formula  symmetry  case  theory  result
Sr2Ca2SbAsO  I4mm  at 600 K  r2SCAN+rVV10  median phonon mean free path for heat conduction 15 nm; median group velocity vg of the heat carriers 2.6 km/s; thermal-conductivity-weighted median phonon lifetime 5.5 ps
Sc2HfCo3  P4/mmm, tetragonal  -  DFT-r2SCAN  shear modulus 74.2 GPa; Young's modulus 184 GPa; ν 0.24; ρ_calc 7.88 g/cc; bulk modulus 118 GPa; universal anisotropy index A^U 0.03
Fe4C3O  R-3m, rhombohedral  -  MACE-MPA-0 (machine-learned potential)  lowest q = 0 optical phonon frequency ν_opt (minus sign if imaginary) -148.0 1/cm
In0.25Al0.125Ga0.625As0.8125P0.1875/AlGaAs (Al content 43.75%) interface grown on Al0.4375Ga0.5625As(110)  -  -  HSE06+SOC  band offset CBM(Al0.4375Ga0.5625As) − CBM(In0.25Al0.125Ga0.625As0.8125P0.1875) 0.335 eV; band offset VBM(In0.25Al0.125Ga0.625As0.8125P0.1875) − VBM(Al0.4375Ga0.5625As) 0.201 eV; calculated bandgap of In0.25Al0.125Ga0.625As0.8125P0.1875 1.372 eV; calculated bandgap of Al0.4375Ga0.5625As 1.908 eV